{"compound": "Na2NiC6", "space_group": "P4/mmm", "method": "HSE", "remark": "without LO-TO splitting", "highest-frequency Γ mode without LO–TO splitting [1/cm]": 2107}
{"compound": "Ta2NbPt intermetallic", "space_group": "P4/mmm", "method": "PET-OMat-S (machine-learned potential)", "remark": "without LO-TO splitting", "highest-frequency Γ mode without LO–TO splitting [1/cm]": 216}
{"compound": "gold cobalt sulfide AuCoS2", "space_group": "R-3m", "method": "GGA-PBEsol", "remark": "without LO-TO splitting", "highest-frequency Γ mode without LO–TO splitting [1/cm]": 440}
{"compound": "VRh intermetallic", "space_group": "Pm-3m", "method": "DFT-LDA", "remark": "without LO-TO splitting", "highest-frequency Γ mode without LO–TO splitting [1/cm]": 143}
{"compound": "Sc4RuNi2Zn intermetallic", "space_group": "R-3m", "method": "SevenNet-0 (machine-learned potential)", "remark": "without LO-TO splitting", "highest-frequency Γ mode without LO–TO splitting [1/cm]": 198}
{"compound": "AsSeCl", "space_group": "P3m1", "system": "at 2 GPa", "method": "PET-MAD-S 1.6+D3(BJ) (machine-learned potential)", "remark": "without LO-TO splitting", "highest-frequency Γ mode without LO–TO splitting [1/cm]": 286}
{"compound": "HfZnCuAl intermetallic", "space_group": "F-43m", "method": "MACE-MPA-0 (machine-learned potential)", "remark": "without LO-TO splitting", "highest-frequency Γ mode without LO–TO splitting [1/cm]": 258}
{"compound": "Pt2Se7TeZr2", "space_group": "P3m1", "system": "uniaxial strain ε = +1.5% along [1-100]", "method": "rVV10", "remark": "without LO-TO splitting", "highest-frequency Γ mode without LO–TO splitting [1/cm]": 238}
{"compound": "RuPd5 intermetallic", "space_group": "P-62m", "system": "uniaxial strain ε = -1.5% along [11-20]", "method": "MACE-MPA-0 (machine-learned potential)", "remark": "without LO-TO splitting", "highest-frequency Γ mode without LO–TO splitting [1/cm]": 177}
{"compound": "nickel iron selenide Ni3FeSe4", "space_group": "P-43m", "method": "r2SCAN+U", "remark": "without LO-TO splitting", "highest-frequency Γ mode without LO–TO splitting [1/cm]": 284}
{"compound": "beta-FeO4S", "method": "r2SCAN+U", "remark": "without LO-TO splitting", "highest-frequency Γ mode without LO–TO splitting [1/cm]": 1208}
{"compound": "AgCuGa2Se4", "space_group": "I-4", "method": "r²SCAN", "remark": "without LO-TO splitting", "highest-frequency Γ mode without LO–TO splitting [1/cm]": 248}